DFT results

L21 Fe2TiGe by r2SCAN with spin–orbit coupling -> r²SCAN bandgap including SOC 0.49 eV
O in Cmcm, at 6 GPa by r2SCAN+D3(BJ) (remark: doubtful) -> average distance from each atom to its closest neighbor 1.201 Å, minimum first-shell distance around O 1.201 Å, longest O–X distance (X = first-shell neighbor) 1.201 Å, relative volume change -17.45 %
shandite-type Co3InSnS2 by HSE06 with spin–orbit coupling -> σ/τ at zero doping and T = 600 K 0.041 ×10¹⁸ per Ω m s, σ/τ at zero doping and T = 900 K 0.57 ×10¹⁸ per Ω m s
Th2N2S in P-3m1 by r2SCANh -> static relative permittivity 21.1